{"formula": "chernovite (yttrium arsenate)", "xc": "r2SCAN", "average vibrational frequency of the yttrium atoms [1/cm]": 193, "average vibrational frequency of the arsenic atoms [1/cm]": 340, "average vibrational frequency of the oxygen atoms [1/cm]": 460}
{"formula": "lithium peroxide", "sg": "Pnma", "xc": "r2SCAN", "average vibrational frequency of the lithium atoms [1/cm]": 406, "average vibrational frequency of the oxygen atoms [1/cm]": 393}
{"formula": "Ba3TeSe2", "sg": "P-3m1", "xc": "r2SCAN+rVV10", "average vibrational frequency of the barium atoms [1/cm]": 85, "average vibrational frequency of the tellurium atoms [1/cm]": 87, "average vibrational frequency of the selenium atoms [1/cm]": 106}
{"formula": "KZnP", "sg": "P63/mmc", "xc": "r2SCAN", "average vibrational frequency of the potassium atoms [1/cm]": 117, "average vibrational frequency of the zinc atoms [1/cm]": 152, "average vibrational frequency of the phosphorus atoms [1/cm]": 246}
{"formula": "MnFeB2", "sg": "Amm2", "xc": "r2SCAN", "average vibrational frequency of the manganese atoms [1/cm]": 268, "average vibrational frequency of the iron atoms [1/cm]": 254, "average vibrational frequency of the boron atoms [1/cm]": 588}
{"formula": "Y4FeGa12", "sg": "Im-3m", "xc": "r2SCAN", "average vibrational frequency of the yttrium atoms [1/cm]": 150, "average vibrational frequency of the iron atoms [1/cm]": 194, "average vibrational frequency of the gallium atoms [1/cm]": 136}
{"formula": "Na6Pb3P4S16", "sg": "R3m", "xc": "r2SCAN", "average vibrational frequency of the sodium atoms [1/cm]": 125, "average vibrational frequency of the lead atoms [1/cm]": 59, "average vibrational frequency of the phosphorus atoms [1/cm]": 403, "average vibrational frequency of the sulfur atoms [1/cm]": 229}
{"formula": "Ba2YScS5", "sg": "Cmc21", "xc": "r2SCAN+rVV10", "average vibrational frequency of the barium atoms [1/cm]": 92, "average vibrational frequency of the yttrium atoms [1/cm]": 144, "average vibrational frequency of the scandium atoms [1/cm]": 222, "average vibrational frequency of the sulfur atoms [1/cm]": 217}
{"formula": "BaNiSn3", "sg": "I4mm", "xc": "r2SCAN", "average vibrational frequency of the barium atoms [1/cm]": 90, "average vibrational frequency of the nickel atoms [1/cm]": 159, "average vibrational frequency of the tin atoms [1/cm]": 105}
{"formula": "CaCu(SeO3)2", "sg": "C2/c", "xc": "r2SCAN", "average vibrational frequency of the calcium atoms [1/cm]": 186, "average vibrational frequency of the copper atoms [1/cm]": 210, "average vibrational frequency of the selenium atoms [1/cm]": 256, "average vibrational frequency of the oxygen atoms [1/cm]": 431}
{"formula": "GaAl2Sb3", "sg": "Cc", "xc": "r2SCAN+rVV10", "average vibrational frequency of the gallium atoms [1/cm]": 163, "average vibrational frequency of the aluminum atoms [1/cm]": 280, "average vibrational frequency of the antimony atoms [1/cm]": 124}
{"formula": "zinc-blende magnesium selenide", "sg": "F-43m", "xc": "r2SCAN+rVV10", "average vibrational frequency of the magnesium atoms [1/cm]": 251, "average vibrational frequency of the selenium atoms [1/cm]": 136}
{"formula": "neodymium orthophosphate", "sg": "P6222", "xc": "r2SCAN", "average vibrational frequency of the neodymium atoms [1/cm]": 140, "average vibrational frequency of the phosphorus atoms [1/cm]": 650, "average vibrational frequency of the oxygen atoms [1/cm]": 501}
{"formula": "Ag2MgSiSe4", "sg": "I-42m", "xc": "r2SCAN+rVV10", "average vibrational frequency of the silver atoms [1/cm]": 74, "average vibrational frequency of the magnesium atoms [1/cm]": 229, "average vibrational frequency of the silicon atoms [1/cm]": 354, "average vibrational frequency of the selenium atoms [1/cm]": 149}
{"formula": "lithium orthotellurate", "sg": "R-3", "xc": "r2SCAN", "average vibrational frequency of the lithium atoms [1/cm]": 403, "average vibrational frequency of the tellurium atoms [1/cm]": 259, "average vibrational frequency of the oxygen atoms [1/cm]": 442}
{"formula": "cobalt metasilicate orthopyroxene", "xc": "r2SCAN+U", "average vibrational frequency of the cobalt atoms [1/cm]": 204, "average vibrational frequency of the silicon atoms [1/cm]": 583, "average vibrational frequency of the oxygen atoms [1/cm]": 512}
{"formula": "samarium(III) formate", "sg": "R3m", "xc": "r2SCAN", "average vibrational frequency of the samarium atoms [1/cm]": 136, "average vibrational frequency of the hydrogen atoms [1/cm]": 1671, "average vibrational frequency of the carbon atoms [1/cm]": 916, "average vibrational frequency of the oxygen atoms [1/cm]": 489}
{"formula": "Mn3B7O13F", "sg": "R3c", "xc": "r2SCAN+U", "average vibrational frequency of the manganese atoms [1/cm]": 190, "average vibrational frequency of the boron atoms [1/cm]": 871, "average vibrational frequency of the oxygen atoms [1/cm]": 601, "average vibrational frequency of the fluorine atoms [1/cm]": 241}
{"formula": "LaTeO4F", "sg": "C2/m", "xc": "r2SCAN", "average vibrational frequency of the lanthanum atoms [1/cm]": 136, "average vibrational frequency of the tellurium atoms [1/cm]": 232, "average vibrational frequency of the oxygen atoms [1/cm]": 395, "average vibrational frequency of the fluorine atoms [1/cm]": 237}
{"formula": "PdGeF6", "sg": "R-3", "xc": "r2SCAN", "average vibrational frequency of the palladium atoms [1/cm]": 159, "average vibrational frequency of the germanium atoms [1/cm]": 311, "average vibrational frequency of the fluorine atoms [1/cm]": 335}
{"formula": "sodium indate", "sg": "R-3m", "xc": "r2SCAN", "average vibrational frequency of the sodium atoms [1/cm]": 205, "average vibrational frequency of the indium atoms [1/cm]": 176, "average vibrational frequency of the oxygen atoms [1/cm]": 397}
{"formula": "Ba3MnS5", "sg": "I4/mcm", "xc": "r2SCAN+rVV10", "first moment of the normalized phonon density of states [1/cm]": 163, "Debye temperature from the mean phonon frequency [K]": 313, "maximum phonon gap width Δω_max [1/cm]": 115, "zero-point vibrational energy [meV atom⁻¹]": 30.4, "constant-volume specific heat capacity at 298 K [kJ/(kg K)]": 0.334}
{"formula": "tetragonal CsPb2Cl5", "xc": "r2SCAN+rVV10", "average vibrational frequency of the cesium atoms [1/cm]": 60, "average vibrational frequency of the lead atoms [1/cm]": 60, "average vibrational frequency of the chlorine atoms [1/cm]": 139}
{"formula": "UB4O8", "sg": "C2/c", "xc": "r2SCAN+U", "average vibrational frequency of the uranium atoms [1/cm]": 118, "average vibrational frequency of the boron atoms [1/cm]": 852, "average vibrational frequency of the oxygen atoms [1/cm]": 584}
{"formula": "Cs3InS3", "sg": "C2/m", "xc": "r2SCAN+rVV10", "average vibrational frequency of the cesium atoms [1/cm]": 56, "average vibrational frequency of the indium atoms [1/cm]": 129, "average vibrational frequency of the sulfur atoms [1/cm]": 189}
{"formula": "AuF2", "sg": "Cmce", "xc": "r2SCAN+rVV10", "average vibrational frequency of the gold atoms [1/cm]": 109, "average vibrational frequency of the fluorine atoms [1/cm]": 255}
{"formula": "Sb4Te3", "sg": "R-3m", "xc": "r2SCAN+rVV10", "average vibrational frequency of the antimony atoms [1/cm]": 94, "average vibrational frequency of the tellurium atoms [1/cm]": 88}
{"formula": "Fe5Si", "sg": "P-3m1", "xc": "r2SCAN", "average vibrational frequency of the iron atoms [1/cm]": 229, "average vibrational frequency of the silicon atoms [1/cm]": 264}
{"formula": "K2GeSe3", "sg": "P-1", "xc": "r2SCAN+rVV10", "average vibrational frequency of the potassium atoms [1/cm]": 103, "average vibrational frequency of the germanium atoms [1/cm]": 201, "average vibrational frequency of the selenium atoms [1/cm]": 122}
{"formula": "BaAg2ZnF8", "sg": "P-1", "xc": "r2SCAN", "average vibrational frequency of the silver atoms [1/cm]": 145, "average vibrational frequency of the barium atoms [1/cm]": 100, "average vibrational frequency of the zinc atoms [1/cm]": 178, "average vibrational frequency of the fluorine atoms [1/cm]": 256}
{"formula": "BaMgMnTe3", "sg": "Cmcm", "xc": "r2SCAN+rVV10", "average vibrational frequency of the barium atoms [1/cm]": 75, "average vibrational frequency of the magnesium atoms [1/cm]": 161, "average vibrational frequency of the manganese atoms [1/cm]": 160, "average vibrational frequency of the tellurium atoms [1/cm]": 92}
{"formula": "PdTiO4", "sg": "Cmmm", "xc": "r2SCAN", "average vibrational frequency of the palladium atoms [1/cm]": 273, "average vibrational frequency of the titanium atoms [1/cm]": 258, "average vibrational frequency of the oxygen atoms [1/cm]": 463}